formula & space group & theory & remark & result \\
\hline
PtSSe & C2/m & r²SCAN+D3(BJ)-ATM+SOC & - & conventional cell volume 258.8 Å³; number of atoms in the cell 12 \\
Na$_{3}$TbHfO$_{5}$ & C2/m & DFT (r2SCAN) & - & conventional cell volume (Z = 12) 1559 Å³; volume per atom 12.99 Å³ \\
Cd3SSeTe & No. 44 & DFT (PBEsol) & - & conventional cell volume (Z = 2) 346.8 Å³; volume per atom 28.90 Å³ \\
ScTa$_{3}$Ag$_{4}$ & I4mm & hybrid DFT (HSE06) & - & conventional cell volume 288.4 Å³; number of atoms in the cell 16 \\
HfTiBrCl$_{7}$ & P1 & PET-MAD-S 1.6+D3(BJ) (machine-learned potential) & - & conventional cell volume 267.3 Å³; number of atoms in the cell 10 \\
PbZn$_{3}$Se$_{2}$STe & Cm & DFT-LDA & - & conventional cell volume 391.1 Å³; number of formula units Z 2 \\
Sn$_{3}$PbSe$_{2}$Te$_{2}$ & Fmm2 & HISS & - & conventional cell volume (32 atoms) 995.5 Å³; volume per atom 31.11 Å³ \\
Ca$_{4}$GaSb & P4/mmm & DFT (PBEsol) & - & conventional cell volume 195.7 Å³; number of atoms in the cell 6; volume per atom 32.62 Å³ \\
KSb$_{5}$S$_{8}$ & Pc & revPBE & it relaxed far from the starting structure & conventional cell volume (Z = 4) 2027 Å³ \\
AgTaS$_{3}$ & Cmcm & DFT (r2SCAN) & - & conventional cell volume 372.6 Å³; number of atoms in the cell 20 \\
aluminum monophosphide (AlP) & P4$_{2}$/mnm & GFN1-xTB (tight binding) & - & conventional cell volume (Z = 4) 180.1 Å³; volume per atom 22.52 Å³ \\
Cu2GeO3 & C2221 & hybrid DFT (HSE06) & - & conventional cell volume 480.7 Å³; number of formula units Z 4; volume per atom 20.03 Å³ \\
K$_{3}$GeSe$_{3}$ & C2/m & DFT-LDA & - & conventional cell volume (Z = 4) 812.4 Å³ \\
TaRu$_{3}$ & R-3m & PET-OMAD-S (machine-learned potential) & - & conventional cell volume (hexagonal axes, 36 atoms) 513.8 Å³ \\
MnFe$_{6}$Pt & P4/mmm & MACE-MPA-0 (machine-learned potential) & - & conventional cell volume 100.3 Å³; number of formula units Z 1 \\
TaAs2 & I4/mmm & r²SCAN+rVV10 & - & conventional cell volume (Z = 2) 99.34 Å³ \\
BiGaSe$_{2}$ & R-3m & r²SCAN+rVV10 & - & conventional cell volume (hexagonal axes) 309.2 Å³; number of atoms in the cell 12 \\
Ag$_{2}$TeI$_{6}$ & R-3 & optB88-vdW & - & conventional cell volume (hexagonal axes) 1011 Å³; number of atoms in the cell 27 \\
CsSrFe3O6 & P21 & r²SCAN+U & - & conventional cell volume (22 atoms) 396.9 Å³ \\
Ba$_{3}$Rh$_{2}$O$_{7}$ & I4/mmm & DFT (r2SCAN) & - & conventional cell volume (Z = 2) 343.7 Å³ \\
Au(NH$_{3}$)Br & P2$_{1}$/m & r²SCAN+D4 & - & conventional cell volume 172.6 Å³; number of atoms in the cell 12; volume per atom 14.38 Å³ \\
Y$_{8}$CoAg$_{2}$ & Cm & DFT (r2SCAN) & - & conventional cell volume 610.3 Å³; number of formula units Z 2 \\
brannerite-type magnesium metavanadate & C2/m & SCAN & - & conventional cell volume 198.4 Å³; number of atoms in the cell 18 \\
ZrCo2B2 & I4/mmm & DFT (r2SCAN) & - & conventional cell volume (Z = 2) 102.1 Å³ \\
B2 ScAg & Pm-3m & LAK & - & conventional cell volume 42.31 Å³; number of formula units Z 1 \\
Cs$_{2}$NaTlF$_{6}$ & Fm-3m & DFT (r2SCAN) & - & conventional cell volume (Z = 4) 727.2 Å³; volume per atom 18.18 Å³ \\
Ga$_{32}$As$_{8}$P$_{23}$N & C222 & r²SCANh & - & conventional cell volume (Z = 2) 2610 Å³ \\
Ti$_{4}$MoNi & P4/mmm & DFT (PBEsol) & - & conventional cell volume (6 atoms) 89.41 Å³ \\
AgPtCuAl & Pmmm & OFR2 & - & conventional cell volume 56.79 Å³; number of formula units Z 1; volume per atom 14.20 Å³ \\
Tl$_{2}$MnPuCl$_{8}$ & P-1 & r²SCAN+U & - & conventional cell volume 376.4 Å³; number of formula units Z 1 \\
Ti2MoRuN2 & Imm2 & PET-MAD-S 1.6 (machine-learned potential) & - & conventional cell volume (Z = 2) 141.0 Å³ \\
GeSiC2 & P3m1 & PBE+D3(BJ) & - & conventional cell volume 90.12 Å³; number of formula units Z 2; volume per atom 11.26 Å³ \\